Computed values

Crystal & Space group & Method & Result \\
\hline
TaWSe3Te & P3m1 & rVV10 & unit-cell volume (6 atoms) 140.2 Å³; volume per atom 23.36 Å³ \\
RuV3 & Pm-3n, cubic & LAK & unit-cell volume 110.9 Å³; number of formula units Z 2 \\
Co5Fe6Ni & P-3m1, trigonal & DFT (PBEsol) & unit cell volume (Z = 1) 132.0 Å³ \\
tistarite (O3Ti2) & - & SCAN+rVV10 & unit cell volume (hexagonal axes, Z = 6) 308.6 Å³ \\
AuScSn & P-62m, hexagonal & hybrid DFT (HSE06) & conventional cell volume 189.5 Å³; number of atoms in the cell 9 \\
BeF6Pd & P4/n, tetragonal & r2SCAN+rVV10 & unit cell volume (Z = 2) 233.0 Å³ \\
NpO6Ta & C2/m, monoclinic & DFT (r2SCAN) & unit cell volume (16 atoms) 239.7 Å³ \\
CdCu2SiTe4 & Aem2, orthorhombic & DFT (PBEsol) & conventional cell volume 880.1 Å³; number of formula units Z 4 \\